[RPBE] Zr2ZnIn3(131) slab (space group Cmmm): adsorption energy of N by RPBE = -1.40 eV